Simulation summary

DFT (r2SCAN) predicts that RbNaSO4 in P31c has a splitting of the top two valence bands of 0.00 eV.

r²SCAN+rVV10 gives the (012) surface of C20H22CdN8O6 in P-1, No. 2 (top layer H (out of CH), then H (out of CNH), C (out of C2N), H (out of CH), H, N (out of O2NH), H, C (out of CH), C, H (out of CH), H, O2H (out of O2NH), H, C (out of CH), CN (out of C2N), CN (out of CNH), CO, C, NH, C (out of CH) and CdC2H2, from the bulk band edges) a valence band maximum below the vacuum level of 5.0 eV.